1. BaB2PbO6 [R-3]: r2SCAN meta-GGA unit cell volume (hexagonal axes) 411.8 Å³, number of formula units Z 3
2. Y2OSe2 [Pnma]: GGA-PBEsol unit cell volume 426.2 Å³, number of atoms in the cell 20
3. corundum-type indium(III) oxide: r²SCANh unit cell volume (hexagonal axes) 378.6 Å³, number of formula units Z 6
4. Sr3Al2SnGe [Imm2]: HSE06 hybrid DFT conventional cell volume (Z = 2) 422.3 Å³
5. Sr2AlInBi4 [Pmma]: MACE-MPA-0 (machine-learned potential) volume of the conventional unit cell 497.8 Å³, number of atoms in the cell 16
6. Co2NiSn [F-43m]: GGA-PBEsol cell volume V 201.2 Å³, number of formula units Z 4
7. hafnium ditelluride [P-3m1]: vdW-DF2 unit cell volume 105.6 Å³, number of formula units Z 1, volume per atom 35.18 Å³
8. rock-salt MgS [Fm-3m]: r²SCAN+rVV10 unit cell volume 139.8 Å³, number of formula units Z 4
9. Zr15WO32 [P1]: r2SCAN meta-GGA volume of the conventional unit cell 539.5 Å³, number of atoms in the cell 48
10. ScGa2InN4 [Pmm2]: GGA-PBEsol cell volume V 104.3 Å³, number of atoms in the cell 8
11. manganese metal [Im-3m]: r2SCAN meta-GGA volume of the conventional unit cell (2 atoms) 21.00 Å³
12. Ti2Cu [P2_1/m]: r2SCAN meta-GGA unit-cell volume 90.40 Å³, number of formula units Z 2, volume per atom 15.07 Å³